According to r2SCAN meta-GGA, Rh2ZnIn (P4/mmm) has a per-atom electron population of the occupied In(5p) states of 2.1 and a centroid of the occupied In 5p PDOS (EF = 0) of -3.96 eV. At the r2SCAN + spin-orbit coupling level, LuRh3C (Pm-3m) (remark: The undoped crystal's own electrons and holes change the coefficient by 10 μV/K or more up to 10²⁰ per cm³ at 300 K, up to 10²¹ at 600 K and up to 10²¹ at 900 K, and the second set's often at heavier doping and lower temperature too. Those values, of which some even have their sign reversed, hang on the overlap, and on giving electrons and holes the same relaxation time. r2SCAN can close a real gap. HSE06 gives these bands no gap) shows a Seebeck coefficient α at 300 K without doping of -11 μV/K, a Seebeck coefficient α at 600 K without doping of 1 μV/K and a Seebeck coefficient α at 900 K without doping of 14 μV/K. At the r2SCAN meta-GGA level, Ag7Te3S (Cm) shows a per-atom electron population of the occupied S(3p) states of 5.0 and a centroid of the occupied S 3p PDOS (EF = 0) of -3.13 eV. At the r2SCAN+rVV10 and r2SCAN level, AgGaTeSe (Cc) (remark: signs depend on the cell's orientation) shows a piezoelectric coefficient d31 of 1.1 pC/N, a piezoelectric coefficient d32 of -0.9 pC/N, a piezoelectric coefficient d33 of 0.0 pC/N and a piezoelectric coefficient d35 of 2.4 pC/N. At the r2SCAN meta-GGA level, SrLa2SnF4 (R-3m) shows a ΔEf of -3.23 eV per atom. According to optB86b-vdW, Ru2GeZn (P4/mmm) has a near-Fermi-level density of states (DOS, window half-width ≈ 0.2 eV) of 1.052 states/eV per atom and a ⟨vF⟩ of 3.563 10⁵ m/s. According to r2SCAN meta-GGA, Sr2NiGa3Ge4 (P-4m2) has a mean atoms-in-molecules (AIM) charge on Sr of 1.39 e, a mean atoms-in-molecules (AIM) charge on Ni of -0.31 e, a mean atoms-in-molecules (AIM) charge on Ga of -0.01 e and a mean atoms-in-molecules (AIM) charge on Ge of -0.61 e. According to MACE-MPA-0 (machine-learned potential), Ti6VAl5 (P2/m) has a shear modulus (VRH average) of 55.51 GPa, a polycrystalline Young's modulus (Hill) of 145.0 GPa, a Hill-averaged Poisson ratio of 0.306, an aggregate compressional wave velocity VP of 6.984 km s⁻¹, a S-wave velocity of the polycrystalline material of 3.692 km s⁻¹ and a θD from the mean sound velocity of 486.9 K. At the DFT (PBEsol) level, RbK3Tl2I6 (C2) shows a cell volume per atom of 43.1 A^3/atom. At the PET-OMAD-S (machine-learned potential) level, CsRbTeSe (P3m1) shows a bulk modulus B0 of 13 GPa. According to r2SCAN meta-GGA, V3Cu2 (I4/mmm) has a V 3d partial density of states at the Fermi level per eV per V atom of 0.80 and a Cu 3d partial density of states at the Fermi level per eV per Cu atom of 0.086. At the HSE06 hybrid DFT level, SrPdO3 (P63/mmc) shows a calculated energy band gap of 3.17 eV. At the r2SCAN meta-GGA level, FeNp2N3 (Immm) shows a bare intraband plasma frequency ħω_p of 2.91 eV, a minimum unscreened plasma energy over polarizations of 2.27 eV, a lowest plasmon frequency of 14.04 eV, a solar-weighted absorptance of an optically thick sample of 56 %, a visible transmittance T_vis at a film thickness of 10 nm of 44 % and a width of the hyperbolic region of 0.00 eV. According to r2SCAN meta-GGA, a (110)-oriented Mn2Ti7Nb2N9 surface (I4/mmm) has a specific surface energy of 1.42 J/m². According to r2SCAN meta-GGA, the Nb 3d core level of tetragonal Nb4N3 (reference: niobium, in space group 229) has a binding energy EB (EF = 0) of 203.82 eV, a core-level binding energy shift of 1.52 eV, an initial-state shift of 1.52 eV and a final-state screening contribution to the chemical shift of 0.01 eV. At the HSE06 + spin-orbit coupling level, p-type conduction in Mg3In2F8 (C2/m) shows a thermoelectric power (TEP) at 900 K with doping of 1e+18 per cubic centimetre of 701 μV/K, a thermoelectric power (TEP) at 900 K with doping of 1e+19 per cubic centimetre of 503 μV/K, a thermoelectric power (TEP) at 900 K with doping of 1e+20 per cubic centimetre of 306 μV/K and a thermoelectric power (TEP) at 900 K with doping of 1e+21 per cubic centimetre of 119 μV/K. According to r2SCAN+rVV10 shifted to the HSE06 gap, Ba8As5Cl (I-4) has a refractive index in the long-wavelength limit of 2.83, an optical permittivity ε_opt of 8.00, a n(589 nm) of 3.67, a long-wavelength Δn of 0.086, a refractive-index anisotropy at 589 nm of 0.021 and a direct absorption edge (α = 1 μm⁻¹) of 1.69 eV. According to PBEsol on HSE06 bands, electrons in γ-GaSe (R3m) (remark: The mobility isn't shown to be converged with the carriers' mesh of wavevectors; Its two meshes differ by a factor of 1.5 or more, so the mobility and what follows from it may be far off) has an a-axis conductivity mass at 300 K of 0.26 m₀ and an inertial (conductivity) effective mass parallel to c at 300 K of 0.29 m₀. According to DD-RSH-CAM, a vacant O site in SbO(AsO4) (P212121) (position 4a, x/a = 0.19, y/b = 0.02, z/c = 0.81) has a (+2/0) level relative to the valence band maximum of 3.90 eV, a (+2/0) level's depth below the conduction band minimum of 2.40 eV, a (0/-1) level relative to the valence band maximum of 5.43 eV, a (0/-1) level's depth below the conduction band minimum of 0.87 eV, a (-1/-2) level relative to the valence band maximum of 5.83 eV and a (-1/-2) level's depth below the conduction band minimum of 0.47 eV. According to r2SCAN meta-GGA, Ba3Pt2ZrO9 (P63/mmc) (for T = 300 K) has a lattice contribution to the thermal conductivity of 3.4 W/mK, an isotopically pure lattice thermal conductivity of 3.5 W/mK, a polycrystalline lattice thermal conductivity (100 nm grain size) of 2.8 W/mK, a lattice thermal diffusivity of 1.5 mm²/s, a heat capacity at constant volume (Cv) of 2.34 MJ/(m³ K) and a Cv-weighted anharmonic phonon linewidth as % of frequency of 1.9. According to r2SCAN with HSE06 band edges, the IrO2/GaAs(110) interface (remark: this method failed a lab check: a barrier's change between two contacts on one III–V crystal; this method failed a lab check: a barrier's change between two nitrides or other such compounds on Si or Ge) has a Schottky barrier Φn of 0.260 eV and a Schottky barrier Φp of 0.965 eV. According to r2SCAN+U+rVV10 shifted to the HSE06 gap, Cs2SrVI6 (Fm-3m) has a direct absorption edge (α = 10 μm⁻¹) of 4.79 eV, a direct absorption coefficient at 589 nm of 0.00 per μm and a theoretical maximum power conversion efficiency of a 0.5 μm thick solar cell from direct absorption of 0.0 %. According to r2SCAN meta-GGA, MoNiP8 (P-31c) has a vibrational free energy at 50 K of 55 meV/atom, a vibrational free energy at 100 K of 54 meV/atom, a vibrational free energy at 200 K of 45 meV/atom, a vibrational free energy at 298 K of 29 meV/atom, a vibrational free energy at 600 K of -61 meV/atom and a vibrational free energy at 1000 K of -238 meV/atom. According to HSE06 hybrid DFT, GeSiSe3 (C2/m) has a calculated energy band gap of 1.56 eV. According to r2SCAN meta-GGA, sulvanite-type Cu3TaS4 (for T = 300 K) has a cubic anharmonic force as a percentage of the harmonic force at classical thermal displacements of 18, a percent of heat-carrying phonon scattering due to four-phonon processes of 11 and a coherences' conductivity κC as a percentage of total lattice thermal conductivity of 2. According to r2SCAN meta-GGA, Y2ScPd (P4/mmm) has a Curie temperature of 393 K, a TMF of 654 K, a θCW of 654 K and a bandwidth of spin-wave excitations of 373 meV. According to r2SCAN+rVV10, Mo(110) on LiF(001) (rock salt type) (remark: this method failed a lab check: a work of adhesion's change between two substrates) has an interfacial work of separation of 0.36 J/m², a work of adhesion (capped at twice the metal surface energy) of 0.36 J/m² and an equilibrium wetting angle θeq of 153 degrees. According to HSE06 hybrid DFT, Mn3Fe2Cr(PO4)6 (P1) has a largest unsigned sphere-projected magnetic moment among iron sites of 4.04 μB, a largest unsigned sphere-projected magnetic moment among manganese sites of 3.31 μB and a largest unsigned sphere-projected magnetic moment among chromium sites of 2.38 μB. At the r2SCAN meta-GGA level, Hf6In2N (Fm-3m) (remark: the magnetic order is undecided) shows a net magnetic moment μ of 0.09 μB per atom. At the r2SCAN meta-GGA level, SrIrPdAl2 (P4/nmm) shows a cell volume per atom of 19.4 A^3/atom. According to HSE06 hybrid DFT, a Ho atom occupying a Ca lattice site in okayamalite (Ca2SiB2O7) (remark: 4f levels left out) has a (+1/-1) level relative to the valence band maximum of 6.24 eV and a (+1/-1) level's depth below the conduction band minimum of 1.49 eV. According to HISS, C6H16Al2Cl4N2 (P-1) (ε_[010] = +1%, uniaxial) has a calculated energy band gap of 7.72 eV.